{"formula": "Pt6Ca2B", "sg": "Fm-3m", "xc": "r2SCAN meta-GGA", "plasma energy ħω_p [eV]": 4.09, "root-mean-square Fermi velocity [×10⁵ m/s]": 4.67, "ρ0 × λ [×10⁻¹⁶ Ω m²]": 16.5}
{"formula": "Al2ZnSc2", "sg": "P4/mbm", "case": "Sn incorporated on the Al sublattice (SnAl), 1 in every 16 substituted", "xc": "HSE06 hybrid DFT", "substitutional energy [eV]": -0.1}
{"formula": "double perovskite Sr2AlTaO6", "sg": "Fm-3m", "case": "+2.4% uniaxial strain along [001], other dimensions held", "xc": "DFT (PBEsol)", "lowest zone-center optical phonon frequency (negative if imaginary) [cm⁻¹]": -63.05}
{"formula": "Y2SrS4", "sg": "Cmcm", "xc": "r²SCAN + spin-orbit coupling", "thermoelectric power of the undoped crystal at 900 K [uV/K]": -576}